{"compound": "orthorhombic SrSnO3", "space_group": "Pnma", "system": "Al on Sn's site, in the growth that favours it most", "method": "r2SCAN with HSE06 band edges", "remark": "further charges may be stable", "formation energy E_f of the defect with charge -1 for a Fermi level at the top of the valence band [eV]": 2.75}
{"compound": "WMoO6", "space_group": "Amm2", "system": "V(Mo) defect, at the chemical potential limit most favorable to the defect", "method": "r2SCAN with HSE06 band edges", "remark": "From another starting structure this defect rearranged the whole cell, so a lower form exists, its energies are upper limits, and its levels may be wrong", "formation energy E_f of the defect with charge +1 for a Fermi level at the top of the valence band [eV]": 5.41, "formation energy E_f of the defect with charge -1 for a Fermi level at the top of the valence band [eV]": 8.38, "formation energy E_f of the defect with charge -2 for a Fermi level at the top of the valence band [eV]": 9.87, "formation energy E_f of the defect with charge -5 for a Fermi level at the top of the valence band [eV]": 18.06, "formation energy E_f of the defect with charge -6 for a Fermi level at the top of the valence band [eV]": 19.78}
{"compound": "KCuS", "space_group": "Pnma", "system": "P(S) defect, at the chemical potential limit most favorable to the defect", "method": "r2SCAN+rVV10 with HSE06 band edges", "formation energy E_f of the defect with charge 0 for a Fermi level at the top of the valence band [eV]": 1.74, "formation energy E_f of the defect with charge -1 for a Fermi level at the top of the valence band [eV]": 3.41}
{"compound": "AlTaO4", "space_group": "C2/m", "system": "interstitial Al, in the growth that favours it most", "method": "r2SCAN with HSE06 band edges", "formation energy E_f of the defect with charge +3 for a Fermi level at the top of the valence band [eV]": -7.45, "formation energy E_f of the defect with charge +2 for a Fermi level at the top of the valence band [eV]": -4.30, "formation energy E_f of the defect with charge +1 for a Fermi level at the top of the valence band [eV]": -0.42, "formation energy E_f of the defect with charge 0 for a Fermi level at the top of the valence band [eV]": 4.87, "formation energy E_f of the defect with charge -1 for a Fermi level at the top of the valence band [eV]": 9.81}
{"compound": "devitrite (Na2Ca3Si6O16)", "system": "Al(Si) defect, Wyckoff position 2i (0.11, 0.9, 0.86), at the chemical potential limit that most favours the defect", "method": "r2SCAN with HSE06 band edges", "remark": "further charges may be stable", "formation energy E_f of the defect with charge 0 for a Fermi level at the top of the valence band [eV]": 1.84, "formation energy E_f of the defect with charge -1 for a Fermi level at the top of the valence band [eV]": 3.87}
{"compound": "MgSiAsP", "space_group": "Cc", "system": "Gd on Mg's site, in the growth that favours it most", "method": "r2SCAN with HSE06 band edges", "formation energy E_f of the defect with charge 0 for a Fermi level at the top of the valence band [eV]": 2.48}
{"compound": "Zn2TeSe", "space_group": "Cm", "system": "Te(Zn) defect, Wyckoff site 2a, (x, y, z) = (0.24, 0, 0.75), atomic chemical potentials minimizing the defect formation energy", "method": "r2SCAN+rVV10 with HSE06 band edges", "formation energy E_f of the defect with charge +2 for a Fermi level at the top of the valence band [eV]": 1.35, "formation energy E_f of the defect with charge +1 for a Fermi level at the top of the valence band [eV]": 1.49, "formation energy E_f of the defect with charge 0 for a Fermi level at the top of the valence band [eV]": 2.21, "formation energy E_f of the defect with charge -1 for a Fermi level at the top of the valence band [eV]": 3.63, "formation energy E_f of the defect with charge -2 for a Fermi level at the top of the valence band [eV]": 5.31}
{"compound": "Be2Sn2As3P", "space_group": "C2", "system": "H(i) defect, at the chemical potential limit most favorable to the defect", "method": "r2SCAN with HSE06 band edges", "formation energy E_f of the defect with charge +1 for a Fermi level at the top of the valence band [eV]": 1.16, "formation energy E_f of the defect with charge 0 for a Fermi level at the top of the valence band [eV]": 2.31, "formation energy E_f of the defect with charge -1 for a Fermi level at the top of the valence band [eV]": 2.90}
{"compound": "NaPrO2", "space_group": "I41/amd", "system": "Pr(i) defect, at the chemical potential limit most favorable to the defect", "method": "r2SCAN with HSE06 band edges", "remark": "further charges may be stable", "formation energy E_f of the defect with charge +3 for a Fermi level at the top of the valence band [eV]": -7.85}
{"compound": "yavapaiite-type BaGe(PO4)2", "system": "Al(Ge) defect, at the chemical potential limit most favorable to the defect", "method": "r2SCAN with HSE06 band edges", "remark": "further charges may be stable", "formation energy E_f of the defect with charge -1 for a Fermi level at the top of the valence band [eV]": 2.45}
{"compound": "Sr2TaN3", "space_group": "Cmc21", "system": "Li(Sr) defect, at the chemical potential limit most favorable to the defect", "method": "r2SCAN with HSE06 band edges", "remark": "further charges may be stable", "formation energy E_f of the defect with charge 0 for a Fermi level at the top of the valence band [eV]": 2.40, "formation energy E_f of the defect with charge -1 for a Fermi level at the top of the valence band [eV]": 3.14}
{"compound": "GaAl3N4", "space_group": "Pm", "system": "Al(Ga) defect, at the chemical potential limit most favorable to the defect", "method": "r2SCAN with HSE06 band edges", "formation energy E_f of the defect with charge 0 for a Fermi level at the top of the valence band [eV]": -0.10}
{"compound": "La2CuGaSe5", "space_group": "Cmc21", "system": "Si(Ga) defect, at the chemical potential limit most favorable to the defect", "method": "r2SCAN+rVV10 with HSE06 band edges", "formation energy E_f of the defect with charge +1 for a Fermi level at the top of the valence band [eV]": 0.23, "formation energy E_f of the defect with charge 0 for a Fermi level at the top of the valence band [eV]": 1.62, "formation energy E_f of the defect with charge -1 for a Fermi level at the top of the valence band [eV]": 3.41}
{"compound": "AgInP2Se6", "space_group": "P-31c", "system": "S(Se) defect, at the chemical potential limit most favorable to the defect", "method": "r2SCAN+rVV10 with HSE06 band edges", "formation energy E_f of the defect with charge +1 for a Fermi level at the top of the valence band [eV]": -0.06, "formation energy E_f of the defect with charge 0 for a Fermi level at the top of the valence band [eV]": 0.04, "formation energy E_f of the defect with charge -1 for a Fermi level at the top of the valence band [eV]": 2.11}
{"compound": "AgCuAl2Se4", "space_group": "I-42m", "system": "Ag(Cu) defect, at the chemical potential limit most favorable to the defect", "method": "r2SCAN with HSE06 band edges", "formation energy E_f of the defect with charge 0 for a Fermi level at the top of the valence band [eV]": 0.17}
{"compound": "Li3HoSb2", "space_group": "P-3m1", "system": "Zr(Ho) defect, at the chemical potential limit most favorable to the defect", "method": "r2SCAN with HSE06 band edges", "formation energy E_f of the defect with charge +1 for a Fermi level at the top of the valence band [eV]": 0.60, "formation energy E_f of the defect with charge 0 for a Fermi level at the top of the valence band [eV]": 0.59, "formation energy E_f of the defect with charge -1 for a Fermi level at the top of the valence band [eV]": 1.06}